| Crystal | Space group | System | Method | Remark | Result |
|---|---|---|---|---|---|
| cubic Pd-Al compound PdAl2 | Fm-3m | 3d5/2 core orbital of palladium | hybrid DFT (HSE06) | - | binding energy relative to the Fermi level 335.19 eV |
| Ca2InN | Cmcm | N 1s core level | hybrid DFT (HSE06) | - | binding energy relative to the Fermi level 393.62 eV |
| orthorhombic Sr-Mg-Sn compound SrMgSn | Pnma | 3d5/2 core orbital of strontium | hybrid DFT (HSE06) | The crystal has few states at the Fermi level, so the lifted electron may raise that level in the supercell, and the energy with it. In r2SCAN such crystals' lines lay up to 0.8 eV above those with the electron taken out | binding energy relative to the Fermi level 132.90 eV |
| Pt2Ge3 | Pnma | Pt 4f core level, reference: platinum, in space group 225 | DFT (r2SCAN) | - | binding energy relative to the Fermi level 72.28 eV; core-level shift 1.21 eV; initial-state core-level shift 0.48 eV; final-state screening contribution to the chemical shift 0.73 eV |